{"formula": "Rb2CeSc2S6", "sg": "C2/m, no. 12", "xc": "r2SCAN+rVV10", "nearest neighbours (Sc–S) [Å]": 2.61, "nearest neighbours (Ce–S) [Å]": 2.71, "nearest neighbours (Rb–S) [Å]": 3.27}
{"formula": "Cu3S2Cl2", "sg": "P2/m, no. 10", "xc": "r²SCAN", "field gradient Vzz (S) [×10²¹ V/m²]": 19.8, "field gradient's asymmetry (S)": 0.20, "quadrupole coupling size (S) [MHz]": 33.2, "highest NQR line (S) [MHz]": 16.7, "field gradient Vzz (Cl) [×10²¹ V/m²]": 7.26, "field gradient's asymmetry (Cl)": 0.23}
{"formula": "BaMnRuAs2", "sg": "I-4m2", "xc": "r²SCAN", "mean Bader charge (Ba) [e]": 1.31, "mean Bader charge (Mn) [e]": 0.75, "mean Bader charge (Ru) [e]": -0.25, "mean Bader charge (As) [e]": -0.90}
{"formula": "C18H32N8O2", "sg": "P-1, no. 2", "xc": "HSE", "calculated least direct gap [eV]": 3.65, "calculated band gap with spin-orbit coupling [eV]": 3.63}
{"formula": "YAsTe", "sg": "Pnma", "xc": "r²SCAN", "volume [Å³/atom]": 25.5}
{"formula": "Rb2PdAs2", "sg": "Cmcm, no. 63", "xc": "HSE06 with spin-orbit coupling", "excess of the least direct gap over the band gap by HSE06 with spin-orbit coupling [eV]": 0.21, "narrowing of HSE06's band gap by spin-orbit coupling [eV]": 0.00}
{"formula": "Ag2CuFeO4", "sg": "P2/m, no. 10", "case": "absolute temperature 600 K", "xc": "r2SCAN+U", "lattice thermal conductivity (a) [W/(m K)]": 7.3, "lattice thermal conductivity (b) [W/(m K)]": 7.4, "lattice thermal conductivity (c) [W/(m K)]": 13}
{"formula": "Sc2Nb2InC3", "sg": "P6_3/mmc, no. 194", "case": "spin-orbit: if heavy", "xc": "r²SCAN", "resistivity at 300 K of a square wire 8 nm wide in r2SCAN, with any correction for spin-orbit coupling [μΩ cm]": 26.9}